Computed values

HISS run on NiAgIn4 (P4/mmm) finished: unit cell volume = 129.0 Å³, number of atoms in the cell = 6
r²SCANh run on Er2Ba3P4S16 (Pbcn) finished: unit cell volume = 2511 Å³, number of formula units Z = 4
PBEsol run on Co2Sr3O4Cl2 (I4/mmm) finished: unit cell volume (Z = 2) = 336.0 Å³
B3LYP run on scheelite-type zirconium germanate finished: unit cell volume (Z = 4) = 256.6 Å³, volume per atom = 10.69 Å³